Q: What does LDA give for AgI6LiPb2 in R3?
A: The conventional cell volume (hexagonal axes, 30 atoms) is 1036 Å³.

Task: estimate the WC result for AuCa in Cmcm.
Answer: unit cell volume 218.4 Å³ and number of formula units Z 4

Task: estimate the r²SCAN result for B2Fe5P in I4/mcm.
Answer: conventional cell volume 309.8 Å³ and number of atoms in the cell 32

Q: What does EAM (force field) give for AgAl in P-6m2 (remark: doubtful: it relaxed to a cell whose proportions differ from the given one's by over 8%)?
A: The cell volume is 33.70 Å³, the number of formula units Z is 1 and the volume per atom is 16.85 Å³.

Q: What does MACE-MPA-0 (machine-learned potential) give for CdInNi2Zr in Cmmm (remark: doubtful: it relaxed to a cell whose proportions differ from the given one's by over 8%)?
A: The cell volume V (20 atoms) is 349.2 Å³ and the volume per atom is 17.46 Å³.

Task: estimate the HSE06+D3 result for Cd3STe2 in P3m1.
Answer: unit cell volume (6 atoms) 181.9 Å³

Q: What does GGA-PBE give for Ge2HoNi2Rh in Cmmm?
A: The unit cell volume is 186.8 Å³ and the number of atoms in the cell is 12.

Task: estimate the r2SCAN+rVV10 result for LaPdBi in F-43m.
Answer: volume of the conventional unit cell (12 atoms) 326.9 Å³ and volume per atom 27.24 Å³

Task: estimate the GGA-PBE result for α-germanium(II) selenide.
Answer: unit cell volume (8 atoms) 197.0 Å³ and volume per atom 24.62 Å³

Q: What does r²SCAN give for Fe4Ge2Nb7 in C2/m?
A: The unit-cell volume (26 atoms) is 397.5 Å³.

Task: estimate the r²SCAN result for Fe3Rh5 in P4/mmm.
Answer: unit cell volume (Z = 1) 106.6 Å³

Task: estimate the MACE-MPA-0 (machine-learned potential) result for orthorhombic zinc germanium dinitride.
Answer: unit cell volume 189.5 Å³ and number of atoms in the cell 16

Task: estimate the r²SCAN result for BiSb3Sc6Te2 in C2.
Answer: cell volume 620.0 Å³ and number of atoms in the cell 24

Task: estimate the r²SCAN result for Pd5Sr in P6/mmm.
Answer: cell volume V (6 atoms) 111.3 Å³

Q: What does GGA-PBEsol give for FrNa2Ag3Sb2 in R-3m?
A: The cell volume (hexagonal axes) is 707.6 Å³ and the number of formula units Z is 3.

Task: estimate the HSE result for AlGaLa2 in Cmcm.
Answer: conventional cell volume 415.7 Å³ and number of formula units Z 4

Q: What does r2SCAN+rVV10 give for wurtzite GeSi in P63mc?
A: The cell volume (4 atoms) is 84.56 Å³.

Task: estimate the r2SCAN+rVV10 result for AgTaI6 in C2221.
Answer: cell volume V 1204 Å³ and number of atoms in the cell 32

Task: estimate the HISS result for CaCo2SbSi in Fmm2.
Answer: unit cell volume 331.6 Å³, number of formula units Z 4 and volume per atom 16.58 Å³

Q: What does r²SCAN give for CuPbPuS3 in P21/m?
A: The volume of the conventional unit cell (Z = 2) is 273.4 Å³ and the volume per atom is 22.78 Å³.

Task: estimate the r²SCAN result for AuGa2LaZn in I-4m2.
Answer: cell volume V 201.6 Å³ and number of formula units Z 2

Task: estimate the GGA-PBEsol result for Cd2SSe in P-4m2.
Answer: unit cell volume 105.9 Å³ and number of atoms in the cell 4

Task: estimate the PET-OMat-S (machine-learned potential) result for CdSSeZn in P3m1.
Answer: cell volume 99.42 Å³ and number of formula units Z 1

Q: What does BEEF-vdW give for ZrRu6Si4 in P-6m2?
A: The unit cell volume (Z = 1) is 158.8 Å³ and the volume per atom is 14.43 Å³.

Task: estimate the MACE-MPA-0 (machine-learned potential) result for CdSe2Zn in R3m.
Answer: unit cell volume (hexagonal axes) 322.2 Å³ and number of formula units Z 3

Q: What does r²SCAN give for Ba2PdGe in Amm2?
A: The volume of the conventional unit cell is 259.8 Å³, the number of formula units Z is 2 and the volume per atom is 32.47 Å³.

Q: What does optB86b-vdW give for Br2Cl4Sn3 in Amm2?
A: The unit-cell volume is 480.8 Å³ and the number of atoms in the cell is 18.

Q: What does r²SCAN give for CsCu3Lu2Se5 in Cmcm?
A: The unit cell volume is 1015 Å³ and the number of formula units Z is 4.

Task: estimate the GGA-PBEsol result for cubic lead(II) titanate in Pm-3m.
Answer: volume of the unit cell (5 atoms) 60.43 Å³ and volume per atom 12.09 Å³

Task: estimate the r²SCAN result for Ni2CuPb in Pmmn.
Answer: volume of the unit cell (Z = 2) 110.6 Å³ and volume per atom 13.82 Å³

Task: estimate the SevenNet-0 (machine-learned potential) result for MgBeHg4Se6 in P3m1.
Answer: volume of the conventional unit cell (12 atoms) 333.4 Å³

Q: What does r²SCAN give for BO4V in I41/amd?
A: The unit cell volume is 190.1 Å³ and the number of atoms in the cell is 24.